Simulation summary

LaCuTe [P4/nmm, no. 129], constrained to the LaAuTe lattice by r2SCAN => density of electronic states g(E) within roughly 0.2 eV on either side of the Fermi level 0.138 states/eV per atom
Pt₃Sn [P6₃/mmc, no. 194], (0001) facet, d_slab = 6.9 Å by TASK => density of electronic states g(E) within roughly 0.2 eV on either side of the Fermi level 0.875 states/eV per atom
VFePdNi [P2/m, no. 10], constrained to the MnFePdNi lattice by optB88-vdW => density of electronic states g(E) within roughly 0.2 eV on either side of the Fermi level 1.042 states/eV per atom, mean magnitude of the group velocity on the Fermi surface 2.609 10⁵ m/s, near-EF spin polarization -11.35 %, largest local spin magnetic moment μ_spin 2.449 μB
monostrontium ruthenate (SrRuO₃) [I4/mcm, no. 140], at 4.5 gigapascals by LDA+SOC => density of electronic states g(E) within roughly 0.2 eV on either side of the Fermi level 0.738 states/eV per atom, largest local spin magnetic moment μ_spin 0.783 μB, maximum absolute local orbital moment 0.016 μB; vs expt.: SrRuO3 (perovskite, Pnma) at ambient pressure: ordered moment = 1.4 μB (for Ru, neutron diffraction)
CuAl2-type Ta₂Ni [I4/mcm, no. 140] by r2SCAN => density of electronic states g(E) within roughly 0.2 eV on either side of the Fermi level 0.873 states/eV per atom, Drude plasma energy ħω_p averaged over directions 3.972 eV, ωp (basal plane) 3.746 eV, c-axis Drude plasma frequency 4.390 eV, (ρλ)_avg over directions 11.04 10⁻¹⁶ Ω m², product of resistivity and electron mean free path in the ab plane 12.39 10⁻¹⁶ Ω m²
Sc₃Pt₂Al [Immm, no. 71], under biaxial strain of -3% in the (001) plane, other dimensions fixed by HSE06 => density of electronic states g(E) within roughly 0.2 eV on either side of the Fermi level 0.437 states/eV per atom, energy difference ΔE with respect to the unstrained lattice 28.79 meV atom⁻¹, mean biaxial stress (tension positive) -8.808 GPa
RuPt [P6̄m2, no. 187], (112̄0) facet, d_slab = 8.2 Å by rMS-RPBEl => density of electronic states g(E) within roughly 0.2 eV on either side of the Fermi level 1.343 states/eV per atom
ScNiCoIn [F4̄3m, no. 216] by PBEsol => density of electronic states g(E) within roughly 0.2 eV on either side of the Fermi level 0.620 states/eV per atom, mean magnitude of the group velocity on the Fermi surface 3.679 10⁵ m/s, near-EF spin polarization -3.64 %, GH 61.01 GPa, E_Hill 159.0 GPa, stiffness matrix element C11 183.2 GPa
Zr₄TiZn [P4/mmm, no. 123] by HSEsol => density of electronic states g(E) within roughly 0.2 eV on either side of the Fermi level 1.004 states/eV per atom
WIr2Al [P4/mmm], (110) surface, 10.0 Å film by r2SCAN+SOC => density of electronic states g(E) within roughly 0.2 eV on either side of the Fermi level 0.573 states/eV per atom
In2HfZn3 [P4/mmm] by r2SCAN => density of electronic states g(E) within roughly 0.2 eV on either side of the Fermi level 0.358 states/eV per atom
FeCo₂PtN [P4/mmm, no. 123] by HSE06 => density of electronic states g(E) within roughly 0.2 eV on either side of the Fermi level 0.219 states/eV per atom, near-EF spin polarization -58.24 %, largest local spin magnetic moment μ_spin 3.259 μB
ScY₂P [R3̄m, no. 166] by PBEsol => density of electronic states g(E) within roughly 0.2 eV on either side of the Fermi level 1.525 states/eV per atom, mean magnitude of the group velocity on the Fermi surface 1.699 10⁵ m/s, GH 24.64 GPa, E_Hill 63.31 GPa, stiffness matrix element C11 98.58 GPa, stiffness matrix element C12 29.78 GPa
YCoSi₂ [Cmcm, no. 63] by MS1 => density of electronic states g(E) within roughly 0.2 eV on either side of the Fermi level 0.348 states/eV per atom
IrRhSi₂ [P2₁/m, no. 11], (010) biaxial strain, ε = +1% by AM05 (remark: doubtful: the average over energy may be far from the value at the Fermi level itself, and can even change the other way) => density of electronic states g(E) within roughly 0.2 eV on either side of the Fermi level 0.323 states/eV per atom
HfWAg [P4/nmm, no. 129], constrained to the HfTaAg lattice by r2SCAN+SOC => density of electronic states g(E) within roughly 0.2 eV on either side of the Fermi level 0.458 states/eV per atom
Hf₂IrCo₃ [R3̄m, no. 166] by PBEsol+SOC => density of electronic states g(E) within roughly 0.2 eV on either side of the Fermi level 1.182 states/eV per atom, largest local spin magnetic moment μ_spin 1.024 μB, maximum absolute local orbital moment 0.068 μB
MnFe2Pt3 [P2/m] by r2SCAN (remark: not the ground state) => density of electronic states g(E) within roughly 0.2 eV on either side of the Fermi level 0.463 states/eV per atom, near-EF spin polarization -39.02 %, largest local spin magnetic moment μ_spin 4.042 μB
Ag₆Cu [C2/m, no. 12], strained +3.6% in shear between [100] and [010] by PBEsol (remark: doubtful) => density of electronic states g(E) within roughly 0.2 eV on either side of the Fermi level 0.248 states/eV per atom
VRh3 [Pm-3m] by PBEsol => density of electronic states g(E) within roughly 0.2 eV on either side of the Fermi level 0.586 states/eV per atom, mean magnitude of the group velocity on the Fermi surface 4.866 10⁵ m/s, Drude plasma energy ħω_p averaged over directions 5.580 eV, (ρλ)_avg over directions 9.161 10⁻¹⁶ Ω m²
AgCo₇ [P4/mmm, no. 123] by vdW-DF-cx => density of electronic states g(E) within roughly 0.2 eV on either side of the Fermi level 1.208 states/eV per atom, near-EF spin polarization -74.08 %, largest local spin magnetic moment μ_spin 1.647 μB
TaMo2N [C2/m], on the lattice of TaV2N by r2SCAN+rVV10 => density of electronic states g(E) within roughly 0.2 eV on either side of the Fermi level 0.467 states/eV per atom, mean magnitude of the group velocity on the Fermi surface 5.890 10⁵ m/s
ordered PdIn₀.₇₅Al₀.₂₅ [P4/mmm, no. 123], (110) facet, d_slab = 6.6 Å by r2SCAN => density of electronic states g(E) within roughly 0.2 eV on either side of the Fermi level 0.483 states/eV per atom
cobaltous sulfide (CoS) [P6₃/mmc, no. 194], constrained to the TaS lattice by r2SCAN => density of electronic states g(E) within roughly 0.2 eV on either side of the Fermi level 0.511 states/eV per atom, mean magnitude of the group velocity on the Fermi surface 3.156 10⁵ m/s, near-EF spin polarization -26.78 %, largest local spin magnetic moment μ_spin 2.434 μB